DFT results

We ran HISS on Cd4HgSe2Te3 in R3m and found that its volume of the unit cell (hexagonal axes) is 965.0 Å³, its number of formula units Z is 3 and its volume per atom is 32.17 Å³.
We ran r2SCAN meta-GGA on LiBiSe2 in R-3m and found that its cell volume V (hexagonal axes) is 291.7 Å³, its number of atoms in the cell is 12 and its volume per atom is 24.31 Å³.
When Al2Zr3N in P4132 is calculated with r2SCAN meta-GGA, the cell volume is 402.7 Å³ and the number of formula units Z is 4.
When Al4Mg7Ag6Se16 in I-43m is calculated with r2SCAN+rVV10, the unit cell volume is 1627 Å³ and the number of atoms in the cell is 66.